Calculated properties

C6H3N2SBr (space group P-1) by r²SCAN+rVV10 -> energy above hull 332 meV/atom, cohesive energy 5.07 eV/atom, density 2.18 g/cm³
ordered W0.5Mo1.5Ta0.5Nb0.5 (space group Cmm2) by r²SCAN+rVV10 -> volume 16.2 Å³/atom
chalcopyrite CuGaSe2 (space group I-42d), copper-on-gallium antisite defect (Cu(Ga)) by DD-RSH-CAM -> transition level above valence band (-1/-2) 1.58 eV, transition level below conduction band (-1/-2) 0.43 eV
Ba6NRh (space group C2/m) by r²SCAN+rVV10 -> elastic constant (C11) 33.2 GPa, elastic constant (C12) 6.8 GPa, elastic constant (C13) 14.1 GPa, elastic constant (C22) 17.7 GPa, elastic constant (C23) 5.2 GPa, elastic constant (C33) 35.0 GPa
LiNbIrAl (space group F-43m) by PET-OMat-S+D3(BJ) (machine-learned potential) -> lowest optical phonon at the zone centre (negative if imaginary) 210.2 cm⁻¹
IrNbNiRh (space group Pmmm) by r²SCAN (remark: metallic, and in good metals electrons carry most of the heat) -> bulk over shear modulus 1.91, longitudinal sound speed 5.89 km/s, transverse sound speed 3.27 km/s, mean sound speed 3.64 km/s, Debye temperature 451 K, minimum lattice thermal conductivity 1.2 W/(m K)
zinc-blende ZnSe (space group F-43m), Cl on Se's site next to a vacancy of Se by r²SCAN (remark: the host may rearrange around Cl_Se–v_Se(+1); the host may rearrange around Cl_Se–v_Se(-1)) -> transition level above valence band (+1/-1) 1.58 eV
Cs3TbTm2Se6 (space group C2/m) by r²SCAN+rVV10 (remark: 4f levels left out) -> energy above hull 2 meV/atom, density 6.05 g/cm³
Cl2ILi (space group P63/mmc) by r²SCANh+SOC -> calculated band gap 1.43 eV
K2Co(H2P2O7)2·2H2O (space group P-1) by r²SCAN+U -> magnetisation 0.098 T
AsCeCuH (space group P-3m1) by r²SCAN -> electrons per atom (filled shells, Ce 5d) 2.1, electrons per atom (filled shells, Ce 4f) 1.2, band centre from the Fermi level (filled shells, Ce 4f) -0.35 eV, electrons per atom (filled shells, Cu 3d) 9.7, band centre from the Fermi level (filled shells, Cu 3d) -3.47 eV, electrons per atom (filled shells, As 4s) 1.5
PdAu4In2 (space group Cmmm) by r²SCAN -> shear modulus 25 GPa, Young's modulus 70 GPa
FeNi5Sb (space group P4/mmm) by r²SCAN -> mean Bader basin volume (Fe) 10.1 Å³, mean Bader basin volume (Ni) 11.9 Å³, mean Bader basin volume (Sb) 20.6 Å³
ordered Zr0.5Ti0.5Pd2 (space group Cmcm) by r²SCAN -> unscreened plasma energy of free electrons 2.67 eV, least unscreened plasma energy over polarisations 2.31 eV, lowest plasmon 10.62 eV, sunlight absorbed by an opaque piece 46 %, daylight through a 10 nm film 21 %, width of hyperbolic range 0.00 eV
rock-salt ScS (space group Fm-3m), +3.6% uniaxial strain along [110] by DFT-LDA -> lowest optical phonon at the zone centre (negative if imaginary) 322.8 cm⁻¹
AlCu4S4 (space group I-42m) by r²SCAN -> absorption of a small sphere in water (400 to 700 nm) 2.9 μm²/μm³, absorption of a small sphere in water (700 to 1350 nm) 18 μm²/μm³